Computed values

Task: estimate the DFT-r2SCAN result for Pb2MgO3 (space group Pnma).
Answer: unit cell volume 409.2 Å³ and number of atoms in the cell 24

Task: estimate the r2SCAN+rVV10 result for B5AsN4 (space group P2_1/c).
Answer: cell volume 903.2 Å³, number of atoms in the cell 80 and volume per atom 11.29 Å³

Q: What does r2SCAN+D4 give for Na2Ti3O7 (space group P2_1/m)?
A: The conventional cell volume is 287.5 Å³, the number of atoms in the cell is 24 and the volume per atom is 11.98 Å³.

Q: What does DFT-PBEsol give for CoPdSi (space group P4/nmm)?
A: The unit cell volume (Z = 2) is 80.06 Å³ and the volume per atom is 13.34 Å³.

Q: What does sX-LDA give for InSiTe3 (space group P-31m)?
A: The volume of the conventional unit cell (10 atoms) is 300.8 Å³ and the volume per atom is 30.08 Å³.

Q: What does PET-MAD-S 1.6 (machine-learned potential) give for NiTi (space group P21/m)?
A: The volume of the conventional unit cell (4 atoms) is 54.47 Å³ and the volume per atom is 13.62 Å³.

Q: What does PET-OMat-S (machine-learned potential) give for Pd3Au2Al (space group Cmmm)?
A: The conventional cell volume is 382.1 Å³ and the number of formula units Z is 4.

Q: What does DFT-r2SCAN give for W4Rh5Zn (space group P4/mmm)?
A: The unit cell volume is 143.6 Å³ and the number of atoms in the cell is 10.

Task: estimate the DFT-PBE result for AlGa2P3 (space group Cmc2_1).
Answer: unit cell volume 500.5 Å³ and number of atoms in the cell 24

Q: What does DFT-r2SCAN give for CsCuCdTe2 (space group I-4m2)?
A: The conventional cell volume (10 atoms) is 324.6 Å³.

Q: What does DFT-r2SCAN give for Pb2SnMg2Se5 (space group I4mm)?
A: The conventional cell volume is 523.1 Å³ and the number of atoms in the cell is 20.

Task: estimate the DFT-PBEsol result for Zr4NiGa (space group I422).
Answer: unit cell volume 223.9 Å³, number of formula units Z 2 and volume per atom 18.66 Å³

Q: What does DFT-r2SCAN give for LiZrIrPb (space group F-43m)?
A: The unit cell volume (Z = 4) is 280.3 Å³ and the volume per atom is 17.52 Å³.

Q: What does DFT-HSE06 give for NaAu3ZrTe4 (space group P-42m)?
A: The cell volume V is 276.6 Å³, the number of atoms in the cell is 9 and the volume per atom is 30.73 Å³.

Q: What does r2SCAN+rVV10 give for wurtzite GaP (space group P6_3mc)?
A: The unit-cell volume (4 atoms) is 80.36 Å³ and the volume per atom is 20.09 Å³.

Task: estimate the DFT-r2SCAN result for Sr3Rh2 (space group P4/mbm).
Answer: volume of the unit cell 286.9 Å³ and number of atoms in the cell 10

Q: What does vdW-DF-C09 give for L12 TiIr3 (space group Pm-3m)?
A: The unit-cell volume is 56.57 Å³ and the number of atoms in the cell is 4.

Task: estimate the DFT-HSE06 result for PdAg5 (space group P2/m).
Answer: cell volume (6 atoms) 103.1 Å³

Task: estimate the DFT-PBE result for vacancy-ordered double perovskite Cs2SnCl6.
Answer: volume of the conventional unit cell 1246 Å³ and number of atoms in the cell 36

Q: What does DFT-r2SCAN give for Fe3Co4Al (space group R-3m)?
A: The conventional cell volume (hexagonal axes, 24 atoms) is 274.3 Å³.

Q: What does vdW-DF3-opt2 give for NbWO3Br5 (space group P1)?
A: The conventional cell volume is 253.3 Å³, the number of formula units Z is 1 and the volume per atom is 25.33 Å³.

Task: estimate the SCAN+rVV10 result for Ca2PH (space group P-3m1).
Answer: unit cell volume 94.28 Å³, number of atoms in the cell 4 and volume per atom 23.57 Å³

Task: estimate the DFT-HSE06 result for RbBaAgVSe4 (space group I-4).
Answer: unit-cell volume (16 atoms) 489.0 Å³ and volume per atom 30.56 Å³

Task: estimate the MACE-MPA-0 (machine-learned potential) result for tetragonal YC2.
Answer: volume of the unit cell 83.79 Å³, number of atoms in the cell 6 and volume per atom 13.97 Å³

Task: estimate the r2SCAN+U+rVV10 result for CuPd2Cl6 (space group C2/c).
Answer: volume of the conventional unit cell (36 atoms) 805.3 Å³

Q: What does revPBE+D3(BJ) give for CsCl-type LiAg (space group Pm-3m)?
A: The cell volume V (Z = 1) is 27.79 Å³.

Task: estimate the DFT-r2SCAN result for hexagonal PtSn.
Answer: volume of the conventional unit cell 81.15 Å³ and number of atoms in the cell 4

Task: estimate the r2SCAN+rVV10 result for Hf3Mo3CN5 (space group P2/m).
Answer: cell volume 131.2 Å³ and number of atoms in the cell 12

Q: What does DFT-PBEsol give for Ir3Ru (space group P4/mmm)?
A: The unit cell volume is 55.46 Å³, the number of atoms in the cell is 4 and the volume per atom is 13.87 Å³.

Task: estimate the DFT-PBEsol result for MgCd2Zn3O6 (space group Cm).
Answer: unit cell volume 316.6 Å³ and number of atoms in the cell 24

Task: estimate the r2SCAN+U result for Cu2NiO4 (space group Fdd2).
Answer: volume of the unit cell 571.8 Å³ and number of formula units Z 8

Q: What does BEEF-vdW give for Nb8CuNi3Pt12 (space group R-3m)?
A: The cell volume (hexagonal axes) is 1153 Å³ and the number of atoms in the cell is 72.